{"formula": "V5WCr4", "sg": "P4/mmm", "xc": "r²SCAN", "volume [Å3/atom]": 13.1}
{"formula": "ordered AlAs0.75Sb0.25", "sg": "Pmm2", "case": "under an applied pressure of 1.5 GPa", "xc": "r²SCAN", "volume [Å3/atom]": 23.9}
{"formula": "EuHfGe2O7", "sg": "C2", "xc": "r²SCAN", "volume [Å3/atom]": 13.8}
{"formula": "NaNiTc2O8", "sg": "C2/m", "xc": "r²SCAN+U", "volume [Å3/atom]": 14.3}
{"formula": "CsKPtP2", "sg": "Cmcm", "xc": "r²SCAN+rVV10", "volume [Å3/atom]": 27.7}
{"formula": "Ba2Sr2SiGeS8", "sg": "Pm", "xc": "GGA-PBEsol", "volume [Å3/atom]": 25.5}
{"formula": "La8Co3Rh2", "sg": "C2/m", "xc": "r²SCAN", "volume [Å3/atom]": 29.1}
{"formula": "Y5RuZn4", "sg": "P4/mmm", "xc": "r²SCAN", "volume [Å3/atom]": 22.0}
{"formula": "InAlBP3", "sg": "P3m1", "xc": "DFT-LDA", "volume [Å3/atom]": 18.5}
{"formula": "Mg2Zn2In", "sg": "Cmmm", "xc": "r²SCAN", "volume [Å3/atom]": 19.1}
{"formula": "Hf3Ru2Ni", "sg": "I4/mmm", "case": "ordered I4/mmm structure with 56% unlike-atom pairs", "xc": "GGA-PBEsol", "volume [Å3/atom]": 16.2}
{"formula": "Zn2VO4", "sg": "Imma", "xc": "r²SCAN+U", "volume [Å3/atom]": 10.6}
{"formula": "TiNiGe", "sg": "Pnma", "case": "(001) biaxial strain, ε = +0.75%", "xc": "PET-OMat-S+D3(BJ) (machine-learned potential)", "volume [Å3/atom]": 13.6}
{"formula": "Ru2CoAl3", "sg": "P-3m1", "xc": "AM05", "volume [Å3/atom]": 12.6}
{"formula": "Zr3MoIn2C2", "sg": "P3m1", "xc": "HSE", "volume [Å3/atom]": 17.2}
{"formula": "ScNb0.9Ta0.1O4", "sg": "P2/c", "case": "substitutionally disordered alloy", "xc": "r²SCAN", "volume [Å3/atom]": 11.6}